Within r2SCAN+rVV10, C24H20Cl2N4 in P-1 is found to have an EFG Vzz (Cl) of 33.7 ×10²¹ V/m², a η of the EFG at Cl of 0.20, a magnitude of the Cl quadrupole coupling constant of 66.6 MHz and a max. NQR freq. (Cl) of 33.5 MHz.
La3In3Al2 in Cmcm was studied in r2SCAN, where its EFG Vzz (Al) equals 0.73 ×10²¹ V/m², its η of the EFG at Al equals 0.44, its magnitude of the Al quadrupole coupling constant equals 2.60 MHz and its max. NQR freq. (Al) equals 0.755 MHz.
LaCo2Sn2 in C2/m was studied in r2SCAN, where its EFG Vzz (La) equals 3.92 ×10²¹ V/m², its η of the EFG at La equals 0.37, its magnitude of the La quadrupole coupling constant equals 19.5 MHz and its max. NQR freq. (La) equals 4.13 MHz.
Sc5ZrPt4 in P4/mmm was studied in r2SCAN, where its formation energy from the elements equals -1.04 eV/atom.